Computed values

1. Mg$_{2}$CdHg$_{4}$S$_{7}$ in R3m: AM05 cell volume (hexagonal axes, 42 atoms) 1052 Å³
2. CaCuN in P4$_{2}$/mmc: PET-MAD-S 1.6 (machine-learned potential) cell volume (6 atoms) 91.28 Å³, volume per atom 15.21 Å³
3. Na$_{2}$ZnTiSe$_{4}$ in I-4: r2SCAN+rVV10 cell volume 431.2 Å³, number of atoms in the cell 16
4. Hf$_{7}$Se in Fm-3m: r²SCAN cell volume (32 atoms) 678.1 Å³, volume per atom 21.19 Å³
5. WVGe$_{2}$Si$_{2}$ in P4mm: PBEsol cell volume (Z = 1) 82.58 Å³, volume per atom 13.76 Å³
6. TaZrInGa in P4mm: PBEsol cell volume (4 atoms) 74.02 Å³
7. Ti$_{3}$NbC$_{2}$N$_{2}$ in R-3m: r²SCAN cell volume (hexagonal axes, Z = 3) 243.3 Å³
8. TiGeO$_{4}$ in P2$_{1}$/c: rigid-ion Morse (force field) cell volume (Z = 2) 119.1 Å³